Simulation summary

Formula; Symmetry; System; Method; Remark; Result
monoclinic FeF4; #14; -; r2SCAN+U+rVV10; -; "effective hole mass along the crystallographic c axis 4.5 m_e; m_h* along b 4.8 m_e"
Eu3Ga2P4; C2/c; -; r2SCAN; -; "imaginary dielectric function ε_2 (interband only) at 3 eV 9.8; imaginary dielectric function ε_2 (interband only) at 5 eV 12"
monoclinic AcRbSiO4; #11; -; r2SCAN; -; "nearest-neighbour Si–O distance 1.62 Å; nearest-neighbour Ac–O distance 2.53 Å; nearest-neighbour Rb–O distance 2.95 Å"
orthorhombic MgSrN; #63; -; r2SCAN+rVV10; -; ρλ figure of merit along the worst transport axis 329 ×10⁻¹⁶ Ω m²
hexagonal W3Se4S2; #187; F_S center; r2SCAN+rVV10 with HSE06 band edges; The perfect crystal gains by a distortion that a defect or a carrier set off in another calculation, so it is probably unstable at 0 K, and these numbers are for the undistorted form; "E_ZPL (electron capture, initial charge +1) 0.72 eV; lattice relaxation energy for electron capture by the +1 charge state 0.45 eV; average phonon energy for electron capture in charge state +1 14 meV; lower bound on the Huang–Rhys factor S for electron capture in charge state +1 33.1; classical CC-diagram barrier to nonradiative electron trapping by a defect of charge +1 0.04 eV"
tetragonal V5S4; #87; -; r2SCAN; -; N(E_F) 0.29 per eV per atom
tetragonal SnMnSr4O8; #123; -; r2SCAN+U; -; "elastic modulus c11 252 GPa; elastic modulus c12 57.6 GPa; elastic modulus c13 78.7 GPa; elastic modulus c33 249 GPa; elastic modulus c44 68.6 GPa; elastic modulus c66 75.4 GPa"
tetragonal Ca2Ba2SbAsO; #107; -; r2SCAN+rVV10; -; "Ba-projected mean phonon frequency 84 1/cm; Ca-projected mean phonon frequency 186 1/cm; Sb-projected mean phonon frequency 103 1/cm; As-projected mean phonon frequency 117 1/cm; O-projected mean phonon frequency 294 1/cm"
monoclinic Sn4Ba3Ge2; #12; -; r2SCAN; -; "Ba 5p orbital occupancy per atom 5.9; mean energy of the filled barium 5p states measured from the Fermi level -14.29 eV; Sn 5s orbital occupancy per atom 1.5; mean energy of the filled tin 5s states measured from the Fermi level -7.52 eV; Sn 5p orbital occupancy per atom 3.0; mean energy of the filled tin 5p states measured from the Fermi level -2.69 eV"
YMnInSe3; Cmcm; -; r2SCAN+rVV10; -; "m_h* (∥ a) 0.68 m_e; effective hole mass along the crystallographic c axis 1.1 m_e; m_h* along b 1.4 m_e"
cubic ZnTe; #216; Zn_i center, under the most favorable growth conditions for the defect; r2SCAN+rVV10 with HSE06 band edges; -; "formation energy E_f of the defect with charge +2 for a Fermi level at the top of the valence band 0.23 eV; formation energy E_f of the defect with charge +1 for a Fermi level at the top of the valence band 1.17 eV; formation energy E_f of the defect with charge 0 for a Fermi level at the top of the valence band 2.36 eV; formation energy E_f of the defect with charge -1 for a Fermi level at the top of the valence band 5.08 eV"
orthorhombic ZnNi2Co; #47; -; r2SCAN; -; "cobalt electric field gradient (V_zz) 3.98 ×10²¹ V/m²; Co-site field-gradient asymmetry parameter 0.18; Co quadrupolar coupling constant C_Q (absolute value) 40.5 MHz; position of the highest-frequency peak in the cobalt NQR spectrum 8.64 MHz; nickel electric field gradient (V_zz) 2.12 ×10²¹ V/m²; Ni-site field-gradient asymmetry parameter 0.70"
orthorhombic In4CuCa; #63; -; r2SCAN; -; "mean Ca Bader volume 15.3 Å³; mean Cu Bader volume 17.6 Å³; mean In Bader volume 26.4 Å³"
orthorhombic AlGa2As3; #36; uniaxial [100] strain of -1%; HSE06; -; V/N 23 A^3/atom
10H-SiC; #156; B_C center, 1a site (0, 0, 0.48), most favorable growth conditions for the defect; r2SCAN with HSE06 band edges; -; formation energy with the Fermi level at midgap 1.57 eV
Zn(BH4)2; I4122; -; r2SCAN; -; splitting of the top two valence bands 0.69 eV